Simulation summary

We ran PBE+U on CsRbCr₂F₈ (Pmmn) and found that its unit cell volume is 395.0 Å³, its number of formula units Z is 2 and its volume per atom is 16.46 Å³.
When Zr₂Pd₂LiAg (Amm2) is calculated with SG4, the cell volume V is 206.2 Å³ and the number of atoms in the cell is 12.
We ran r²SCAN on Cs3PS3 (R3m) and found that its unit cell volume (hexagonal axes, 21 atoms) is 722.0 Å³.
When Tl₂BrCl (Fm3̄m) is calculated with r²SCAN+rVV10, the unit-cell volume is 464.8 Å³ and the number of formula units Z is 4.
When SbSeBr (Pnma) is calculated with MACE-MPA-0+D3(BJ) (machine-learned potential), the volume of the conventional unit cell is 356.9 Å³ and the number of atoms in the cell is 12.
When GaAl₃As₃P (Pmm2) is calculated with GGA-PBEsol, the unit cell volume is 177.4 Å³ and the number of formula units Z is 1.
We ran GGA-PBEsol on TiGe₃C₄ (P3m1) and found that its unit-cell volume (Z = 1) is 97.38 Å³.
We ran r²SCAN on rutile vanadium dioxide and found that its unit cell volume (6 atoms) is 58.32 Å³.
We ran r²SCAN on Cs3RbPb4I12 (Pm) and found that its unit cell volume (20 atoms) is 920.2 Å³ and its volume per atom is 46.01 Å³.
When zinc-blende MnN (F-43m) is calculated with SOGGA, the unit cell volume (8 atoms) is 73.88 Å³.
When Mn₂FeIr₄Ga (I4/mmm) is calculated with r²SCAN, the unit-cell volume (16 atoms) is 221.0 Å³.
We ran r²SCAN+rVV10 on As₂TeSe₂ (Cmc2₁) and found that its unit cell volume is 583.8 Å³, its number of atoms in the cell is 20 and its volume per atom is 29.19 Å³.
When Hf₃ZnP (Cmcm) is calculated with PET-OMAD-S (machine-learned potential), the cell volume V is 373.6 Å³ and the number of atoms in the cell is 20.
We ran r²SCAN+D3(BJ) on B₆SbP₅ (P31m) and found that its conventional cell volume (12 atoms) is 149.0 Å³.
We ran PET-OMat-S (machine-learned potential) on ScZnAlO4 (Imma) and found that its unit cell volume (Z = 4) is 308.1 Å³ and its volume per atom is 11.01 Å³.
We ran HSE on LaRh2P2 (I4/mmm) and found that its cell volume V is 174.2 Å³ and its number of atoms in the cell is 10.
We ran LDA on BaCaPd (P21/m) and found that its unit cell volume is 202.1 Å³ and its number of atoms in the cell is 6.
We ran r²SCAN+rVV10 on Ba₉Hg₂Te₉ (P4/mmm) and found that its volume of the unit cell is 828.0 Å³ and its number of atoms in the cell is 20.
When YGaO₃ (R3c) is calculated with GGA-PBEsol, the unit cell volume (hexagonal axes) is 337.0 Å³ and the number of atoms in the cell is 30.
When Si₈C₂SnGe₅ (Fmm2) is calculated with GGA-PBEsol, the volume of the unit cell is 1198 Å³, the number of formula units Z is 4 and the volume per atom is 18.72 Å³.
When SrAl₂HfO₆ (P4/mmm) is calculated with GGA-PBE, the unit-cell volume is 102.4 Å³, the number of atoms in the cell is 10 and the volume per atom is 10.24 Å³.
When rocksalt lutetium nitride is calculated with GGA-PBEsol, the cell volume (Z = 4) is 103.7 Å³ and the volume per atom is 12.97 Å³.
We ran GGA-PBEsol on La₅Pb₄ (C2/m) and found that its unit-cell volume (18 atoms) is 590.2 Å³.
When MgIr2B2 (I4/mmm) is calculated with r²SCAN, the cell volume V (Z = 2) is 119.2 Å³ and the volume per atom is 11.92 Å³.